Calculated properties

tetragonal Na2Mg2PSb (space group P4mm) by PET-OMat-S (machine-learned potential) -> volume of the unit cell (6 atoms) 148.0 Å³, volume per atom 24.67 Å³